Calculated properties

compound  symmetry  case  functional  remark  result
C4H14Na2O9S4  Pc  -  r2SCAN+rVV10  -  gap slope with pressure -43.5 meV/GPa; calculated gap slope with log volume 0.90 eV; calculated least direct gap slope with log volume 0.88 eV; hydrostatic bulk modulus 20.8 GPa
Cd3Mg3Se2Te4  Cm  -  DFT (r2SCAN)  -  formation energy -0.88 eV/atom
Ba2Sn3O8  C2/m  +1.5% biaxial strain in the (001) plane  DFT (r2SCAN)  -  lowest optical phonon at the zone centre (negative if imaginary) 95.43 cm⁻¹
MgO4Te  P2/c  Mg self-interstitial  r2SCAN with HSE06 band edges  further charges may be stable  emission width at 300 K (hole capture at charge 0) 0.64 eV